Calculated properties

formula, space group, case, theory, remark, result
rhombohedral LaYO₃, "R3̄, #148", "(101̄1) facet, d_slab = 9.8 Å", DFT-PBEsol, -, surface electron affinity χ 1.1 eV
tetragonal NiAuIn₄, "P4/mmm, #123", -, DFT-r2SCAN, -, interband imaginary permittivity ε″ at 0.5 eV 57; interband imaginary permittivity ε″ at 0.75 eV 30; interband imaginary permittivity ε″ at 1 eV 19; interband imaginary permittivity ε″ at 1.25 eV 12; interband imaginary permittivity ε″ at 1.5 eV 11; interband imaginary permittivity ε″ at 2 eV 20
hexagonal Nb₂GaN, "P6₃/mmc, #194", -, DFT-r2SCAN, -, abs(CQ) for Ga 58.0 MHz; Ga NQR frequency ν_NQR (highest line) 29.0 MHz; Vzz(N) -0.39 ×10²¹ V/m²; asymmetry parameter of the electric field gradient at N 0.00; abs(CQ) for N 0.194 MHz; N NQR frequency ν_NQR (highest line) 0.146 MHz
monoclinic IrP₂, "P2₁/c, #14", "O_P defect, lattice site 4e (0.34, 0.62, 0.13), growth environment where the defect forms most readily", r2SCAN with HSE06 band edges, further charges may be stable, defect formation energy at the valence band maximum (q = +1) 1.06 eV; defect formation energy at the valence band maximum (q = 0) 1.84 eV; defect formation energy at the valence band maximum (q = -1) 3.04 eV; defect formation energy at the valence band maximum (q = -3) 5.83 eV
tetragonal SrNi₂Pb₂, "I4/mmm, #139", -, SevenNet-0 (machine-learned potential), doubtful: it relaxed to a cell whose proportions differ from the given one's by over 8%, lowest q = 0 optical phonon frequency ν_opt (minus sign if imaginary) -42.35 1/cm
monoclinic LaAsP, "P2₁/c, #14", -, r2SCAN+rVV10, -, net spin moment 0.0 μB per atom
rhombohedral ordered Sr₃.₅Ca₀.₅PdO₆, "R32, #155", electrons in the conduction band, HSE06 + SOC, -, maximum power factor per unit relaxation time (PF/τ) at 300 K 20 ×10¹⁰ W/(m K² s); maximum power factor per unit relaxation time (PF/τ) at 600 K 28 ×10¹⁰ W/(m K² s); maximum power factor per unit relaxation time (PF/τ) at 900 K 28 ×10¹⁰ W/(m K² s)
AlNbO4, Pbcn, -, DFT-r2SCAN, -, hole mass along the a-axis 1.4 m0; c-axis hole effective mass 1.4 m0; hole effective mass along [010] 4.5 m0
Co3PtNi3, P63/m, "(0001) surface, 10.2 Å film", DFT-r2SCAN, -, net spin moment 1.2 μB per atom
triclinic Pb₆Y₂HfSn₂Te₁₃, "P1̄, #2", (11̄0) facet, r2SCAN+rVV10, -, E_vac − E_VBM 4.6 eV
tetragonal Sc₂RuZn₂, "I4/mmm, #139", -, DFT-r2SCAN, -, lowest q = 0 optical phonon frequency ν_opt (minus sign if imaginary) 114.3 1/cm
rhombohedral La₃Ni₈Sn, "R3m, #160", -, DFT-r2SCAN, -, Vzz(Sn) 0.66 ×10²¹ V/m²; asymmetry parameter of the electric field gradient at Sn 0.00
tetragonal ZnNi₂O₄, "I4₁/a, #88", for T = 300 K, r2SCAN+U, -, "single-grain lattice thermal conductivity κl (a axis, 100 nm grain) 10 W/(m·K); single-grain lattice thermal conductivity κl (b axis, 100 nm grain) 10 W/(m·K); intragrain lattice thermal conductivity along c for a grain size of 100 nm 11 W/(m·K)"
alpha-GaN, -, V_N-V_Ga associate, DFT-r2SCAN, -, association energy (isolated defects minus complex) for V_Ga[1+] + V_N[2+] -> (V_Ga–V_N)[3+] 1.77 eV; association energy (isolated defects minus complex) for V_Ga[0] + V_N[1+] -> (V_Ga–V_N)[1+] 1.82 eV; association energy (isolated defects minus complex) for V_Ga[1-] + V_N[1+] -> (V_Ga–V_N)[0] 2.06 eV; association energy (isolated defects minus complex) for V_Ga[2-] + V_N[1+] -> (V_Ga–V_N)[1-] 2.61 eV; association energy (isolated defects minus complex) for V_Ga[3-] + V_N[1+] -> (V_Ga–V_N)[2-] 3.01 eV
Sr2Sc2O5, C2/m, -, DFT-r2SCAN, -, volume per atom 15 Å^3/atom
orthorhombic KBaPS₄, "Pnma, #62", -, r2SCAN+rVV10, -, formation energy from the elements -1.4 eV atom⁻¹
rhombohedral Ba₃ZnO₄, "R3̄c, #167", "(0001) facet, terminated by a half layer of O, with Ba₃ZnO₃ beneath, from the bulk band edges", DFT-HSE06, -, E_vac − E_VBM 3.6 eV
AlSiCN, P3m1, -, GW (G₀W₀@r2SCAN), -, theoretical band gap 4.9 eV
rhombohedral Gd₆BiO₁₂, "R3̄, #148", -, DFT-r2SCAN, -, theoretical band gap 0.0 eV
CrTiWO6, P42nm, -, r2SCAN+U, -, ratio of bulk modulus to shear modulus 2.05; longitudinal sound velocity 7.77 km/s; S-wave velocity VS 4.23 km/s; mean sound speed 4.71 km/s; ΘD 639 K; amorphous limit of the lattice thermal conductivity 1.9 W/(m·K)
triclinic Ag₂HgF₆, "P1̄, #2", -, DFT-HSE06, -, largest sphere-integrated Ag moment magnitude 0.59 Bohr magnetons; largest sphere-integrated F moment magnitude 0.10 Bohr magnetons
elpasolite Cs₂NaYF₆, "Fm3̄m, #225", -, DFT-r2SCAN, -, volume per atom 18 Å^3/atom
YCoGe, P4/nmm, "double counting: fixed, kelvin: 600", r2SCAN+DMFT at 600 K with a fixed double counting, -, "magnetic-ion character at the poorer band edge in DMFT, set to 0 if gapless or if a wide band determines the gap 0.00 %"
trigonal CoTaTe₂, "P3m1, #156", for T = 300 K, r2SCAN+rVV10, -, median heat-carrier MFP 95 nm; median vg of heat-carrying phonons 2.2 km/s; κ-weighted median phonon relaxation time 30 ps